First-principles data

Ag2 Ge1 Pb1 Se4 [No. 23] was studied in r²SCAN+rVV10, where its energy above the convex hull equals 21 meV atom⁻¹, its cohesive energy per atom equals 3.36 eV/atom, its mass per unit volume equals 6.79 g cm⁻³ and its ΔH$_f$ (incl. SOC) equals -0.290 eV/atom.
C1 Ge1 Si1 Sn1 [No. 9] (at a pressure of 5 GPa) was studied in DFT-r2SCAN, where its lowest optical phonon frequency at Γ (imaginary shown as negative) equals 101.0 cm⁻¹.
Fm-3m NiSi2(110) on Fm-3m NaCl(100) was studied in r²SCAN+rVV10 (remark: this method failed a lab check: work of separation), where its work per unit area to separate the interface into two free surfaces equals 0.281 J/m2.
C$_{13}$H$_9$Cl$_2$N$_5$OS$_2$ [No. 2] was studied in r²SCAN+rVV10, where its 2p-projected electron count per C site in the occupied bands equals 2.6, its occupied C 2p band center relative to the valence band maximum equals -5.15 eV, its 1s-projected electron count per H site in the occupied bands equals 0.7, its occupied H 1s band center relative to the valence band maximum equals -5.85 eV, its 2p-projected electron count per O site in the occupied bands equals 4.5 and its occupied O 2p band center relative to the valence band maximum equals -3.27 eV.
Within r²SCAN with spin–orbit coupling, hole carriers in Ge1 Pt1 Se4 [No. 12] (remark: The undoped crystal's own electrons and holes change the coefficient by 10 μV/K or more up to 10¹⁸ per cm³ at 600 K and up to 10¹⁹ at 900 K, and the second set's often at heavier doping and lower temperature too. Those values hang on the gap, and on giving electrons and holes the same relaxation time. r2SCAN usually makes a gap too narrow. HSE06 gives these bands a gap of 0.94 eV) is found to have a S (300 K, doping 1e+18 cm⁻³) of 461 uV/K, a S (300 K, doping 1e+19 cm⁻³) of 266 uV/K, a S (300 K, doping 1e+20 cm⁻³) of 97 uV/K and a S (300 K, doping 1e+21 cm⁻³) of 29 uV/K.
In2 Pu1 [No. 227] was studied in HISS (remark: doubtful: the average over energy may be far from the value at the Fermi level itself, and can even change the other way), where its electronic density of states near the Fermi level (within about 0.2 eV) equals 1.307 states/eV per atom.
Bi1 Ca2 [No. 139] was studied in r²SCAN+rVV10, where its m$_e$* (DOS) equals 1.3 m₀, its effective density of states in the conduction band at 300 K equals 3.8e+19 cm⁻³, its E$_{CB2}$ − E$_{CB1}$ equals 0.30 eV, its m$_h$ equals 1.4 m₀, its hole density-of-states effective mass equals 3.0 m₀ and its hole effective density of states (Nv) at 300 K equals 1.3e+20 cm⁻³.
Within r²SCAN+rVV10, K2 Sc2 Te6 U1 [No. 12] is found to have a ΔH$_f$ of -1.34 eV/atom.
Within DFT-r2SCAN, PuCdPN [R-3m] is found to have a 3p-projected electron count per P site in the occupied bands of 4.3, a barycentre of the filled part of the P 3p band referenced to the Fermi energy of -2.81 eV, a 2p-projected electron count per N site in the occupied bands of 3.8 and a barycentre of the filled part of the N 2p band referenced to the Fermi energy of -2.75 eV.
Within DFT-r2SCAN, Ti5 W4 [No. 164] (fixed V$_5$W$_4$ cell) is found to have an average nearest-neighbour interatomic distance of 2.588 Å and a mean Ti-site bond distance (CN = 8) of 2.664 Å.
Ag3 La3 Sb4 [No. 220] was studied in r²SCAN+rVV10, where its computed smallest direct band-gap energy E$_g$,dir equals 0.74 eV and its computed SOC-corrected band gap equals 0.56 eV.
The (100) surface of Mg2MnIr5B2 [P4/mbm] was studied in RPBE, where its RPBE ΔE$_{ads}$(*H) equals -0.85 eV, its RPBE ΔE$_{ads}$(*S) equals -2.365 eV and its RPBE adsorption energy of H relative to that of S equals 1.51 eV.